At the HSE06 level, Zr3TiGe4O12 in Pm shows a total spin moment per formula unit of 0.00 μB.
According to r²SCAN+U, MnF2 in R-3m, No. 166 (remark: the magnetic order is undecided) has a total spin moment per formula unit of 1.67 μB.
According to r²SCAN, Co3Ti15N11 in P4/mmm, No. 123 (remark: the magnetic order is undecided) has a total spin moment per formula unit of 3.23 μB.
According to r²SCAN, NaBiS2 in R-3m, No. 166 has a total spin moment per formula unit of 0.00 μB.
According to PBEsol, MnSe in R-3m, No. 166 has a total spin moment per formula unit of 0.00 μB.
At the r²SCAN level, Mn5FeCo4 in P4/mmm (remark: doubtful) shows a total spin moment per formula unit of 19.20 μB.
According to r²SCAN, TiSn7O16 in Immm has a total spin moment per formula unit of 0.00 μB.
At the MGGAC level, MnCr4Al in F-43m (remark: another spin order may be lower) shows a total spin moment per formula unit of 1.63 μB.
According to r²SCAN, ZnO2 in Pnnm, No. 58 has a total spin moment per formula unit of 0.00 μB.
At the r²SCAN level, TcSiP in C2/m shows a total spin moment per formula unit of 0.00 μB.
According to r²SCAN, LaCu2Zn3 in P6/mmm, No. 191 has a total spin moment per formula unit of 0.00 μB.
According to r²SCAN+U, Li3V5O10 in P1 (remark: the magnetic order is undecided) has a total spin moment per formula unit of 0.00 μB.
According to r²SCAN, Ni5Ga in Cmmm, No. 65 has a total spin moment per formula unit of 2.28 μB.
At the r²SCAN level, Sc10In3Te3 in P-62m, No. 189 shows a total spin moment per formula unit of 0.00 μB.
At the r²SCAN+rVV10 level, Y4CBi2 in I4/mmm, No. 139 shows a total spin moment per formula unit of 0.86 μB.
According to r²SCAN+rVV10, CsPt5IrTe2S10 in P2/m, No. 10 has a total spin moment per formula unit of 0.00 μB.
According to r²SCAN+U, Rb2CuMnF6 in I4/mmm, No. 139 has a total spin moment per formula unit of 4.0 μB.
At the r²SCAN+rVV10 level, Ac3SbP2 in Immm shows a total spin moment per formula unit of 0.00 μB.
According to PBEsol, CoAu2AgIn in P3m1, No. 156 (remark: another spin order may be lower) has a total spin moment per formula unit of 1.23 μB.
According to PBEsol, K2GaCoO4 in Pm, No. 6 has a total spin moment per formula unit of 0.00 μB.
At the r²SCAN level, V6AlSn in Pm-3, No. 200 (remark: other calculations of this phase find no net moment) shows a total spin moment per formula unit of 2.60 μB.
According to rev-vdW-DF2, VSnSe4 in P2/m, No. 10 (remark: another spin order may be lower) has a total spin moment per formula unit of 0.63 μB.
According to PBEsol, SrHg2Cd in Fm-3m, No. 225 has a total spin moment per formula unit of 0.00 μB.
According to HSE06, Mn4SiC2As in P-6m2 (remark: not the ground state) has a total spin moment per formula unit of 13.44 μB.